With DFT (r2SCAN), we obtain for CdMnIn2F6 (space group #225) (remark: not the ground state) a volume of 16 Å^3/atom.

With HISS, we obtain for NiYSi (space group #109) a volume of 18 Å^3/atom.